MACE-MPA-0 (machine-learned potential) predicts that wurtzite InP has a unit-cell volume (Z = 2) of 106.7 Å³.

B1WC predicts that ordered BeSe₀.₂₅S₀.₇₅ in Amm2, orthorhombic has a unit-cell volume (16 atoms) of 247.1 Å³.

r2SCAN+rVV10 gives SnSO4 in P-1 a unit-cell volume (Z = 2) of 171.5 Å³ and a volume per atom of 14.29 Å³.

hybrid DFT (HSE06) gives cubic MnKCl₃ a unit-cell volume of 128.0 Å³ and a number of atoms in the cell of 5.

r2SCAN+rVV10 predicts that BeAgKCl₄ in P2₁/m, monoclinic has a unit-cell volume of 320.6 Å³, a number of atoms in the cell of 14 and a volume per atom of 22.90 Å³.

hybrid DFT (HSE06) gives AlZn₃ in I4/mmm, tetragonal a unit-cell volume of 125.3 Å³ and a number of formula units Z of 2.

PET-MAD-S 1.6 (machine-learned potential) predicts that PbMgSSe in P4/mmm, tetragonal has a unit-cell volume (Z = 1) of 97.57 Å³.

DFT (r2SCAN) predicts that Al₄CoSr in P6/mmm, hexagonal has a unit-cell volume (Z = 6) of 691.9 Å³.

DFT (PBEsol) gives CuCo in P4/nmm, tetragonal a unit-cell volume (4 atoms) of 43.49 Å³ and a volume per atom of 10.87 Å³.

DFT (r2SCAN) predicts that MoMg₇Li₈Rb₈O₁₆ in P1, triclinic has a unit-cell volume of 589.6 Å³ and a number of atoms in the cell of 40.

DFT (r2SCAN) gives WTiB₂O₈ in I4̄, tetragonal a unit-cell volume of 187.2 Å³ and a number of formula units Z of 2.

DFT (r2SCAN) gives LaS₂ in C2/m, monoclinic a unit-cell volume (12 atoms) of 313.1 Å³.

BEEF-vdW predicts that KPO₃ in P2₁3, cubic has a unit-cell volume of 1086 Å³, a number of atoms in the cell of 60 and a volume per atom of 18.10 Å³.

DFT (r2SCAN) predicts that Zr3Pd12Al in P4/mmm has a unit-cell volume (16 atoms) of 249.8 Å³.

PW91 gives Zn4TeSSe2 in Pm a unit-cell volume (8 atoms) of 196.0 Å³.

DFT (r2SCAN) predicts that Ni14PtAl in Amm2 has a unit-cell volume of 353.3 Å³ and a number of formula units Z of 2.